We ran SevenNet-0 (machine-learned potential) on Al3BN6Y2 (Cm, #8) and found that its unit cell volume is 282.5 Å³ and its number of formula units Z is 2. When Ba2InIr (Cm, #8) is calculated with r2SCAN+rVV10, the volume of the unit cell is 315.6 Å³, the number of formula units Z is 2 and the volume per atom is 39.45 Å³.